First-principles data

We ran r²SCAN on Ga4ZnCu in #51 and found that its E_f is 0.00 eV/atom.